Computed values

Compound; Symmetry; System; Method; Remark; Result
kesterite Cu2BeSnSe4; -; at 600 K; DFT (r2SCAN); -; "single-grain lattice thermal conductivity κl (a axis, 100 nm grain) 1.7 W/(m K); intragrain lattice thermal conductivity along b for a grain size of 100 nm 1.7 W/(m K); c-axis lattice thermal conductivity of a single 100 nm grain 1.6 W/(m K)"
cubic perovskite CsCdF3; Pm-3m; -; DFT (r2SCAN); -; "lattice vibrational free energy at 50 K 31 meV per atom; lattice vibrational free energy at 100 K 27 meV per atom; lattice vibrational free energy at 200 K 6 meV per atom; lattice vibrational free energy at 298 K -25 meV per atom; lattice vibrational free energy at 600 K -164 meV per atom; lattice vibrational free energy at 1000 K -407 meV per atom"
MgCN2; P63/mmc; interstitial N, in the growth that favours it most; r²SCAN with HSE06 band edges; -; energy of defect formation with the Fermi level at the gap centre 5.38 eV
Ge5Si2; Cm; neutral Ge vacancy (site 7 of 10), 42-atom cell, Ge-rich; hybrid DFT (HSE06); doubtful: it includes the strain energy of another functional's geometry; formation energy 3.48 eV
Cu2CdSnTeSe3; Cm, monoclinic; Mn_Sn, in the growth that favours it most; r²SCAN+rVV10 with HSE06 band edges; further charges may be stable; "ΔEf(q = -1) with the Fermi energy at the VBM 1.44 eV; ΔEf(q = -2) with the Fermi energy at the VBM 1.90 eV"
cubic Cu3N; -; Cd_Cu; r²SCAN with HSE06 band edges; further charges may be stable; (+1/-1) charge transition level above the VBM 0.80 eV
BaSrPtO4; I4mm, tetragonal; -; DFT (r2SCAN); -; theoretical VBM–CBM gap 0.00 eV
BSe; Fmm2, orthorhombic; two-dimensional structure, 4 layers; HSE06+D3; -; cleavage energy 0.22 J/m²
B3AlN3As; Cm, monoclinic; -; hybrid DFT (HSE06); -; lowest zone-center optical phonon frequency (negative if imaginary) 203.0 1/cm
SnTiSe4; C2, monoclinic; -; r²SCAN+D3(BJ); -; avg. NN distance at the Sn site (6 neighbors) 2.690 Å
Ta(110)/Zr-terminated SrZrO3(101); -; -; r²SCAN+rVV10 with HSE06 band edges; -; n-type SBH 1.50 eV
Gd3As2Te; P-3m1, trigonal; -; DFT (r2SCAN); "without scattering by electrons or spins; metallic, and in good metals electrons carry most of the heat; the lattice part leaves out scattering by electrons, so may be too high"; "r2SCAN-BTE κl ∥ a at 300 K 11.93 W/(m K); lattice thermal conductivity along the b axis at 300 K (BTE, r2SCAN) 11.93 W/(m K); lattice thermal conductivity along the c axis at 300 K (BTE, r2SCAN) 11.15 W/(m K); isotopically pure average lattice thermal conductivity at 300 K (r2SCAN, BTE) 12.19 W/(m K); lattice contribution to the thermal conductivity at 300 K, maximized over direction (Boltzmann equation, r2SCAN functional) 11.93 W/(m K)"
PtAlTaO6; P42nm, tetragonal; -; r²SCAN shifted to the HSE06 gap; -; "no(589 nm) 2.32; n (E ∥ c, λ = 589 nm) 2.48"
Hf6N; P-31m, trigonal; (2-1-11) surface plane; DFT (r2SCAN); -; surface energy σ 2.01 J/m²
Ca2Mo3O8; P-1, triclinic; -; r²SCAN+U; without LO-TO splitting; highest Γ-point phonon frequency 663 1/cm
BaAu2InBi; I-4m2, tetragonal; Cd_In, 1 in 5; DFT (r2SCAN); -; DOS within ~0.4 eV of EF 0.447 states/eV per atom